We ran r2SCAN on Eu2AuGe3 (#69) and found that its PDOS(E_F) of europium 5d orbitals per eV per atom of Eu is 0.29, its PDOS(E_F) of europium 4f orbitals per eV per atom of Eu is 0.69, its PDOS(E_F) of gold 5d orbitals per eV per atom of Au is 0.046, its PDOS(E_F) of germanium 4s orbitals per eV per atom of Ge is 0.010 and its PDOS(E_F) of germanium 4p orbitals per eV per atom of Ge is 0.15. When Ni5RuPt6 (#71) is calculated with r2SCAN, the PDOS(E_F) of nickel 3d orbitals per eV per atom of Ni is 1.14, the PDOS(E_F) of ruthenium 4d orbitals per eV per atom of Ru is 1.10 and the PDOS(E_F) of platinum 5d orbitals per eV per atom of Pt is 0.59. When YMg2Pd2 (#139) is calculated with r2SCAN, the PDOS(E_F) of yttrium 4d orbitals per eV per atom of Y is 0.79 and the PDOS(E_F) of palladium 4d orbitals per eV per atom of Pd is 0.12. When CaAg4Ga2 (P42/mnm) is calculated with r2SCAN, the PDOS(E_F) of calcium 3d orbitals per eV per atom of Ca is 0.40, the PDOS(E_F) of silver 4d orbitals per eV per atom of Ag is 0.063, the PDOS(E_F) of gallium 4s orbitals per eV per atom of Ga is 0.054 and the PDOS(E_F) of gallium 4p orbitals per eV per atom of Ga is 0.68. We ran r2SCAN on ZrVP (#62) and found that its PDOS(E_F) of zirconium 4d orbitals per eV per atom of Zr is 0.48, its PDOS(E_F) of vanadium 3d orbitals per eV per atom of V is 0.70 and its PDOS(E_F) of phosphorus 3p orbitals per eV per atom of P is 0.063. We ran r2SCAN on Ba2Pt4Ge3Sb (#115) and found that its PDOS(E_F) of barium 5d orbitals per eV per atom of Ba is 0.46, its PDOS(E_F) of platinum 5d orbitals per eV per atom of Pt is 0.34, its PDOS(E_F) of germanium 4s orbitals per eV per atom of Ge is 0.071, its PDOS(E_F) of germanium 4p orbitals per eV per atom of Ge is 0.58, its PDOS(E_F) of antimony 5s orbitals per eV per atom of Sb is 0.042 and its PDOS(E_F) of antimony 5p orbitals per eV per atom of Sb is 0.38. We ran r2SCAN on RhNb4S8 (#194) and found that its PDOS(E_F) of rhodium 4d orbitals per eV per atom of Rh is 0.75, its PDOS(E_F) of niobium 4d orbitals per eV per atom of Nb is 0.57 and its PDOS(E_F) of sulfur 3p orbitals per eV per atom of S is 0.13. We ran r2SCAN on Sc4Ge2O (I4/mmm) and found that its PDOS(E_F) of scandium 3d orbitals per eV per atom of Sc is 0.61, its PDOS(E_F) of germanium 4s orbitals per eV per atom of Ge is 0.004, its PDOS(E_F) of germanium 4p orbitals per eV per atom of Ge is 0.11 and its PDOS(E_F) of oxygen 2p orbitals per eV per atom of O is 0.030. We ran r2SCAN on MgNbNiIr (#216) and found that its PDOS(E_F) of niobium 4d orbitals per eV per atom of Nb is 0.086, its PDOS(E_F) of nickel 3d orbitals per eV per atom of Ni is 0.13 and its PDOS(E_F) of iridium 5d orbitals per eV per atom of Ir is 0.052. When K4CePa3O12 (#229) is calculated with r2SCAN, the PDOS(E_F) of cerium 5d orbitals per eV per atom of Ce is 0.045, the PDOS(E_F) of cerium 4f orbitals per eV per atom of Ce is 0.44, the PDOS(E_F) of protactinium 6d orbitals per eV per atom of Pa is 0.028, the PDOS(E_F) of protactinium 5f orbitals per eV per atom of Pa is 0.26 and the PDOS(E_F) of oxygen 2p orbitals per eV per atom of O is 0.49. When ZrRhPd (#65) is calculated with r2SCAN, the PDOS(E_F) of zirconium 4d orbitals per eV per atom of Zr is 0.26, the PDOS(E_F) of rhodium 4d orbitals per eV per atom of Rh is 0.26 and the PDOS(E_F) of palladium 4d orbitals per eV per atom of Pd is 0.075. When LaNi2Au3 (#44) is calculated with r2SCAN, the PDOS(E_F) of lanthanum 5d orbitals per eV per atom of La is 0.14, the PDOS(E_F) of lanthanum 4f orbitals per eV per atom of La is 0.036, the PDOS(E_F) of nickel 3d orbitals per eV per atom of Ni is 0.39 and the PDOS(E_F) of gold 5d orbitals per eV per atom of Au is 0.041. When TiTaRh (Cmcm) is calculated with r2SCAN, the PDOS(E_F) of titanium 3d orbitals per eV per atom of Ti is 1.21, the PDOS(E_F) of tantalum 5d orbitals per eV per atom of Ta is 0.60 and the PDOS(E_F) of rhodium 4d orbitals per eV per atom of Rh is 0.46. We ran r2SCAN on Nb2RuIr5 (#55) and found that its PDOS(E_F) of niobium 4d orbitals per eV per atom of Nb is 0.21, its PDOS(E_F) of ruthenium 4d orbitals per eV per atom of Ru is 0.70 and its PDOS(E_F) of iridium 5d orbitals per eV per atom of Ir is 0.45. We ran r2SCAN on TaFe (#166) and found that its PDOS(E_F) of tantalum 5d orbitals per eV per atom of Ta is 0.77 and its PDOS(E_F) of iron 3d orbitals per eV per atom of Fe is 0.60. When Ru3Ga2Ge (#65) is calculated with r2SCAN, the PDOS(E_F) of ruthenium 4d orbitals per eV per atom of Ru is 1.19, the PDOS(E_F) of gallium 4s orbitals per eV per atom of Ga is 0.034, the PDOS(E_F) of gallium 4p orbitals per eV per atom of Ga is 0.11, the PDOS(E_F) of germanium 4s orbitals per eV per atom of Ge is 0.033 and the PDOS(E_F) of germanium 4p orbitals per eV per atom of Ge is 0.11.